Q: What does DFT-r2SCAN give for hexagonal MoNi$_3$Pt$_3$ in P6$_3$/m?
A: The quadrupole coupling size (Ni) is 8.49 MHz and the highest NQR line (Ni) is 4.90 MHz.

Q: What does r2SCAN with HSE06 band edges give for an oxygen dopant on a bismuth site in antiperovskite Mg$_3$BiN (optimal growth conditions for forming the defect)?
A: The formation energy with Fermi level in mid gap is 2.39 eV.

Task: estimate the DFT-r2SCAN result for tetragonal LaZn$_2$Si$_2$ in I4/mmm.
Answer: electrons per atom (filled shells, Si 3p) 3.4 and band centre from the Fermi level (filled shells, Si 3p) -3.66 eV

Task: estimate the DFT-r2SCAN result for CsOsTaO6 in Imma.
Answer: net moment 0.22 μB per atom

Q: What does r2SCAN with HSE06 band edges give for Si on Ga's site in chalcopyrite GaAlAs2 in I-42d (remark: further charges may be stable)?
A: The transition level above valence band (+1/-1) is 1.92 eV and the transition level below conduction band (+1/-1) is 0.16 eV.

Task: estimate the r2SCAN with spin–orbit coupling result for mobile holes (h⁺) in orthorhombic In$_2$Te$_3$ in Imm2 (remark: The undoped crystal's own electrons and holes change the coefficient by 10 μV/K or more up to 10¹⁸ per cm³ at 600 K and up to 10¹⁹ at 900 K, and the second set's often at heavier doping and lower temperature too. Those values, of which some even have their sign reversed, hang on the gap, and on giving electrons and holes the same relaxation time. r2SCAN usually makes a gap too narrow. HSE06 gives these bands a gap of 0.86 eV).
Answer: Seebeck coefficient at 900 K (doping 1e+18 per cm³) -98 μV/K, Seebeck coefficient at 900 K (doping 1e+19 per cm³) 371 μV/K, Seebeck coefficient at 900 K (doping 1e+20 per cm³) 244 μV/K and Seebeck coefficient at 900 K (doping 1e+21 per cm³) 71 μV/K

Task: estimate the r2SCAN+U result for the (10$\bar{1}$) monoclinic NaCuO$_2$ surface in C2/m.
Answer: surface energy 0.34 J/m²

Task: estimate the EV93 result for Ra substituting for Rb in RbCuO in I4/mmm (1 in 12) (remark: doubtful: the moment doesn't fit the electron count, so bands are partly filled on this k-mesh).
Answer: net spin moment of the cell 0.775 μB and largest spin moment on one atom 0.031 μB

Q: What does DFT-HSE06 give for monoclinic Ba$_2$Ag$_5$AmS$_6$ in C2/m?
A: The computed band gap is 1.24 eV.

Task: estimate the DFT-r2SCAN result for tetragonal La$_2$PdGa$_3$Ge$_4$ in P$\bar{4}$m2.
Answer: plasma frequency 4.76 eV, rms Fermi velocity 8.05 ×10⁵ m/s, resistivity times mean free path 19.8 ×10⁻¹⁶ Ω m², lowest plasma frequency 1.72 eV, highest plasma frequency 5.70 eV and resistivity times mean free path along best axis 14.3 ×10⁻¹⁶ Ω m²

Q: What does DFT-r2SCAN give for tetragonal ThIr$_2$Ge$_2$ in P4/nmm?
A: The nearest neighbours (Ir–Ge) is 2.44 Å and the nearest neighbours (Th–Ir) is 3.24 Å.

Q: What does DFT-r2SCAN give for orthorhombic HfTaP in Pnma?
A: The energy of formation is -1.06 eV per atom.

Q: What does DFT-r2SCAN give for trigonal Sc$_3$Hf$_2$Hg$_2$B$_8$ in P$\bar{3}$m1?
A: The energy of formation is -0.84 eV per atom.

Q: What does DFT-PBEsol give for hexagonal ScSe in P$\bar{6}$m2?
A: The resistivity at 300 K is 50.8 μΩ cm.

Task: estimate the r2SCAN+U result for monoclinic BeNiGe$_2$O$_6$ in C2/c.
Answer: electron mass (at 2° from the normal to the ab plane) 0.47 m_e and electron mass (across that direction) 0.39 m_e

Task: estimate the r2SCAN+U result for tetragonal Zn$_3$MnO$_4$ in I$\bar{4}$2m.
Answer: energy of formation -1.75 eV per atom